Crystal  Space group  System  Functional  Fundamental gap from one-shot GW on top of r2SCAN with SOC included [eV]  CBM spin splitting (G0W0+SOC, r²SCAN starting point) [eV]  Onset of unoccupied d states measured from the conduction band bottom (G0W0+SOC, r2SCAN starting point) [eV]
murdochite-type MnNi6O8  No. 225  start: r²SCAN  spin-polarised G0W0@r²SCAN (with PBEsol+U's spin-orbit coupling added)  2.83  0.43  0.00